DFT results

Q: What does MACE-MPA-0 (machine-learned potential) give for tetragonal YbNbO4 [I41/amd]?
A: The cell volume (24 atoms) is 371.6 Å³.

Q: What does r²SCAN+rVV10 give for Na4P2Se6 [P21/c]?
A: The cell volume is 624.7 Å³ and the number of formula units Z is 2.

Task: estimate the SevenNet-l3i5 (machine-learned potential) result for hexagonal Zr3NiGa2Al3 [P-62m].
Answer: cell volume 154.9 Å³, number of formula units Z 1 and volume per atom 17.21 Å³

Task: estimate the PBEsol result for tetragonal ZrTaGa [P4/nmm].
Answer: cell volume 111.0 Å³, number of formula units Z 2 and volume per atom 18.50 Å³

Task: estimate the LAK result for ScPt2Au [P4/mmm].
Answer: cell volume 68.38 Å³, number of atoms in the cell 4 and volume per atom 17.10 Å³

Q: What does optB88-vdW give for Ga6P5As [Cm]?
A: The cell volume is 522.2 Å³, the number of atoms in the cell is 24 and the volume per atom is 21.76 Å³.

Task: estimate the PBEsol result for orthorhombic Ta2V [Fmmm].
Answer: cell volume 195.3 Å³ and number of formula units Z 4

Task: estimate the PBE result for trigonal Hf2TiC3 [P-3m1].
Answer: cell volume (Z = 1) 70.71 Å³

Q: What does PET-OMat-S (machine-learned potential) give for tetragonal Ba2TiTaO6 [P4/mmm]?
A: The cell volume (Z = 1) is 137.0 Å³.

Task: estimate the EAM (force field) result for orthorhombic Au4Cu3 [Immm] (remark: doubtful: it relaxed to a cell whose proportions differ from the given one's by over 8%).
Answer: cell volume 207.9 Å³ and number of formula units Z 2

Q: What does r2SCAN give for Sc3Mn2Pd [P4/mmm]?
A: The cell volume (6 atoms) is 112.4 Å³.

Q: What does PET-OMat-S (machine-learned potential) give for Ti2VCN2 [P-3m1]?
A: The cell volume (6 atoms) is 56.99 Å³ and the volume per atom is 9.499 Å³.

Task: estimate the r2SCAN result for orthorhombic Ni5Si [Cmmm].
Answer: cell volume (Z = 2) 125.4 Å³

Q: What does PBEsol give for Be2Nd2SiO7 [P-421m]?
A: The cell volume is 266.2 Å³, the number of formula units Z is 2 and the volume per atom is 11.09 Å³.

Task: estimate the PBE result for monoclinic CaCd2ZnO4 [Pm].
Answer: cell volume 128.0 Å³ and number of formula units Z 1

Q: What does PET-MAD-S 1.6 (machine-learned potential) give for tetragonal BaSrTa2Ir2 [P4mm]?
A: The cell volume is 163.5 Å³, the number of formula units Z is 1 and the volume per atom is 27.25 Å³.